Mn7AgO12 [Im-3, cubic] / r2SCAN+U / Ag 4d partial density of states at the Fermi level per eV per Ag atom: 0.034 / Mn 3d partial density of states at the Fermi level per eV per Mn atom: 0.29 / O 2p partial density of states at the Fermi level per eV per O atom: 0.12
InAu2Sr [P63/mmc, hexagonal] / DFT-r2SCAN / Sr 4d partial density of states at the Fermi level per eV per Sr atom: 0.35 / Au 5d partial density of states at the Fermi level per eV per Au atom: 0.066 / In 5s partial density of states at the Fermi level per eV per In atom: 0.062 / In 5p partial density of states at the Fermi level per eV per In atom: 0.75
SnNi8Fe2 [C2/m, monoclinic] / DFT-r2SCAN / Fe 3d partial density of states at the Fermi level per eV per Fe atom: 0.50 / Ni 3d partial density of states at the Fermi level per eV per Ni atom: 0.70 / Sn 5s partial density of states at the Fermi level per eV per Sn atom: 0.067 / Sn 5p partial density of states at the Fermi level per eV per Sn atom: 0.27
Zn2CuPd3 [Cmmm, orthorhombic] / DFT-r2SCAN / Pd 4d partial density of states at the Fermi level per eV per Pd atom: 0.20 / Cu 3d partial density of states at the Fermi level per eV per Cu atom: 0.11 / Zn 3d partial density of states at the Fermi level per eV per Zn atom: 0.006
GaIn5Pd6 [Cmmm, orthorhombic] / DFT-r2SCAN / Pd 4d partial density of states at the Fermi level per eV per Pd atom: 0.18 / In 5s partial density of states at the Fermi level per eV per In atom: 0.070 / In 5p partial density of states at the Fermi level per eV per In atom: 0.26 / Ga 4s partial density of states at the Fermi level per eV per Ga atom: 0.095 / Ga 4p partial density of states at the Fermi level per eV per Ga atom: 0.26
IrRuTiMg [F-43m, cubic] / DFT-r2SCAN / Ti 3d partial density of states at the Fermi level per eV per Ti atom: 0.75 / Ru 4d partial density of states at the Fermi level per eV per Ru atom: 0.70 / Ir 5d partial density of states at the Fermi level per eV per Ir atom: 0.40
In5FeTi [P4/mmm, tetragonal] / DFT-r2SCAN / Ti 3d partial density of states at the Fermi level per eV per Ti atom: 1.43 / Fe 3d partial density of states at the Fermi level per eV per Fe atom: 0.76 / In 5s partial density of states at the Fermi level per eV per In atom: 0.035 / In 5p partial density of states at the Fermi level per eV per In atom: 0.18
Sn3Rh6SrSb [P-6m2, hexagonal] / DFT-r2SCAN / Sr 4d partial density of states at the Fermi level per eV per Sr atom: 0.24 / Rh 4d partial density of states at the Fermi level per eV per Rh atom: 0.42 / Sn 5s partial density of states at the Fermi level per eV per Sn atom: 0.046 / Sn 5p partial density of states at the Fermi level per eV per Sn atom: 0.18 / Sb 5s partial density of states at the Fermi level per eV per Sb atom: 0.078 / Sb 5p partial density of states at the Fermi level per eV per Sb atom: 0.15
CuCaGe3 [C2/m, monoclinic] / DFT-r2SCAN / Ca 3d partial density of states at the Fermi level per eV per Ca atom: 0.26 / Cu 3d partial density of states at the Fermi level per eV per Cu atom: 0.083 / Ge 4s partial density of states at the Fermi level per eV per Ge atom: 0.043 / Ge 4p partial density of states at the Fermi level per eV per Ge atom: 0.25
Sn3Pt2PdLa3 [P-62m, hexagonal] / DFT-r2SCAN / La 5d partial density of states at the Fermi level per eV per La atom: 0.35 / La 4f partial density of states at the Fermi level per eV per La atom: 0.054 / Pd 4d partial density of states at the Fermi level per eV per Pd atom: 0.24 / Pt 5d partial density of states at the Fermi level per eV per Pt atom: 0.11 / Sn 5s partial density of states at the Fermi level per eV per Sn atom: 0.071 / Sn 5p partial density of states at the Fermi level per eV per Sn atom: 0.23
InCa8N4 [I4/m, tetragonal] / DFT-r2SCAN / Ca 3d partial density of states at the Fermi level per eV per Ca atom: 0.14 / In 5s partial density of states at the Fermi level per eV per In atom: 0.024 / In 5p partial density of states at the Fermi level per eV per In atom: 1.10 / N 2p partial density of states at the Fermi level per eV per N atom: 0.055
Ga4CuPdMg2 [Amm2, orthorhombic] / DFT-r2SCAN / Pd 4d partial density of states at the Fermi level per eV per Pd atom: 0.13 / Cu 3d partial density of states at the Fermi level per eV per Cu atom: 0.069 / Ga 4s partial density of states at the Fermi level per eV per Ga atom: 0.058 / Ga 4p partial density of states at the Fermi level per eV per Ga atom: 0.28
AuZr2HfN [P4/mmm, tetragonal] / DFT-r2SCAN / Hf 5d partial density of states at the Fermi level per eV per Hf atom: 0.75 / Zr 4d partial density of states at the Fermi level per eV per Zr atom: 0.80 / Au 5d partial density of states at the Fermi level per eV per Au atom: 0.16 / N 2p partial density of states at the Fermi level per eV per N atom: 0.052
Sn4CuFeSr2 [Amm2, orthorhombic] / DFT-r2SCAN / Sr 4d partial density of states at the Fermi level per eV per Sr atom: 0.30 / Fe 3d partial density of states at the Fermi level per eV per Fe atom: 0.87 / Cu 3d partial density of states at the Fermi level per eV per Cu atom: 0.13 / Sn 5s partial density of states at the Fermi level per eV per Sn atom: 0.038 / Sn 5p partial density of states at the Fermi level per eV per Sn atom: 0.34
Mo3VNb2 [P4/mmm, tetragonal] / DFT-r2SCAN / Nb 4d partial density of states at the Fermi level per eV per Nb atom: 0.39 / V 3d partial density of states at the Fermi level per eV per V atom: 0.63 / Mo 4d partial density of states at the Fermi level per eV per Mo atom: 0.52
LaCu2Al4Si [P4/nmm] / DFT-r2SCAN / La 5d partial density of states at the Fermi level per eV per La atom: 0.27 / La 4f partial density of states at the Fermi level per eV per La atom: 0.092 / Cu 3d partial density of states at the Fermi level per eV per Cu atom: 0.049 / Al 3p partial density of states at the Fermi level per eV per Al atom: 0.14 / Si 3p partial density of states at the Fermi level per eV per Si atom: 0.18